Na2MnHfTe4 (sodium manganese hafnium telluride) (space group P2/m) by r²SCAN+rVV10 => ΔE_hull 22 meV/atom, atomization energy per atom 3.74 eV per atom, mass per unit volume 5.87 g/cm³, ΔE_f with SOC -0.931 eV per atom
Tl2PuO2Cl4 (space group C2/m) by r²SCAN+U => ΔE_hull 106 meV/atom, mass per unit volume 5.85 g/cm³
Na8As2Te (space group Immm) by r²SCAN+rVV10 => ΔE_hull 19 meV/atom, atomization energy per atom 2.29 eV per atom, mass per unit volume 2.86 g/cm³, ΔE_f with SOC -0.676 eV per atom
RbGaTe2 (rubidium gallium telluride) (space group I4/mcm) by r²SCAN+rVV10 => ΔE_hull 0.0 meV/atom, atomization energy per atom 3.06 eV per atom, mass per unit volume 5.08 g/cm³, ΔE_f with SOC -0.840 eV per atom
Ti2O(PO4)2·2H2O (space group P-1) by r²SCAN => ΔE_hull 0.0 meV/atom, atomization energy per atom 5.28 eV per atom, mass per unit volume 2.67 g/cm³
Fr2Ga2Sb2O7 (space group P-3m1) by r²SCAN => ΔE_hull 0.0 meV/atom, mass per unit volume 5.64 g/cm³, ΔE_f with SOC -1.807 eV per atom
K3Na3CaI8 (potassium sodium calcium iodide) (space group R-3m) by r²SCAN+rVV10 => ΔE_hull 13 meV/atom, atomization energy per atom 2.96 eV per atom, mass per unit volume 3.48 g/cm³, ΔE_f with SOC -1.611 eV per atom
CsTi(SO4)2 (space group P-1) by r²SCAN+U => ΔE_hull 0.0 meV/atom, mass per unit volume 3.27 g/cm³